Computed values

r²SCAN predicts that HfSeH$_2$ (Pmn2$_1$) (uniaxial strain ∥ [100]: -1%) has a longest distance from H to its first shell of neighbours of 2.154 Å and a mean transverse strain of 0.166 %. HSE06+D3 predicts that C8H4N2 (P21/c) (at 4.5 GPa) has a longest distance from H to its first shell of neighbours of 1.078 Å and a change in volume of -19.05 %.